DFT results

| compound | symmetry | method | result |
|---|---|---|---|
| tetragonal NiIn5 intermetallic | #123 | MACE-MPA-0 (machine-learned potential) | unit cell volume 140.4 Å³; number of atoms in the cell 6 |
| tetragonal ordered PbSi1.5Ge2.5 | #119 | PET-MAD-S 1.6 (machine-learned potential) | unit-cell volume (20 atoms) 504.7 Å³; volume per atom 25.24 Å³ |
| hexagonal Ti4C2AsS | #187 | r2SCAN | conventional cell volume (Z = 1) 102.9 Å³ |
| orthorhombic lithium rhenium nitride Li5ReN4 | #59 | PBE | unit cell volume 219.0 Å³; number of formula units Z 2 |
| orthorhombic SnSi2O6 | #21 | SevenNet-l3i5 (machine-learned potential) | volume of the unit cell 297.9 Å³; number of atoms in the cell 18 |
| orthorhombic niobium tungsten ruthenium oxide Nb2WRuO8 | #47 | PBE | volume of the unit cell (12 atoms) 139.4 Å³; volume per atom 11.62 Å³ |
| BaSr2SiO | Imma | r2SCAN | cell volume V (20 atoms) 550.6 Å³ |
| AlCr(BO3)2 | C2/m | r2SCAN | volume of the unit cell 173.2 Å³; number of atoms in the cell 20 |
| BiTaSe4 | C2/c | PBE | unit cell volume 786.7 Å³; number of formula units Z 4; volume per atom 32.78 Å³ |
| monoclinic Li4Sn2S5O | #8 | PBEsol | cell volume V 479.6 Å³; number of formula units Z 2 |
| orthorhombic Ni2CoIn3 intermetallic | #65 | MACE-MPA-0 (machine-learned potential) | unit-cell volume (12 atoms) 210.9 Å³ |
| orthorhombic LaAgZnAl2 intermetallic | #44 | r2SCAN | volume of the conventional unit cell 207.6 Å³; number of formula units Z 2 |
| rhombohedral KNaSr3Sn2 intermetallic | #160 | r2SCAN | unit cell volume (hexagonal axes) 789.0 Å³; number of formula units Z 3 |
| hexagonal cadmium(II) sulfide | - | BLYP | conventional cell volume 109.9 Å³; number of formula units Z 2 |
| tetragonal yttrium scandium nitride YScN2 | #123 | SevenNet-l3i5 (machine-learned potential) | conventional cell volume 53.30 Å³; number of formula units Z 1 |
| orthorhombic hafnium niobium tantalum germanide HfNbTa2Ge2 | #63 | MACE-MPA-0 (machine-learned potential) | volume of the conventional unit cell (24 atoms) 429.4 Å³ |
| tetragonal yttrium scandium silicide YSc2Si2 | #127 | r2SCAN | conventional cell volume 208.5 Å³; number of atoms in the cell 10 |
| orthorhombic La5Sb4Te | #71 | r2SCAN+rVV10 | unit cell volume (20 atoms) 692.2 Å³ |
| rhombohedral sodium lutetium sulfide | #166 | revPBE | cell volume V (hexagonal axes) 274.1 Å³; number of atoms in the cell 12 |
| orthorhombic Na2GeS3 | #36 | r2SCAN | cell volume V (Z = 4) 596.2 Å³ |
| monoclinic strontium platinum arsenide SrPt4As6 | #15 | r2SCAN | unit-cell volume 871.3 Å³; number of atoms in the cell 44 |
| tetragonal lanthanum cobalt germanide LaCoGe3 | #107 | HSE06 | unit cell volume 183.1 Å³; number of atoms in the cell 10; volume per atom 18.31 Å³ |
| tetragonal tantalum oxide phosphate | - | r2SCAN | unit cell volume 166.2 Å³; number of atoms in the cell 14; volume per atom 11.87 Å³ |
| spinel mercury thiochromite | - | CHGNet 0.3.0 (machine-learned potential) | volume of the conventional unit cell (Z = 8) 1104 Å³ |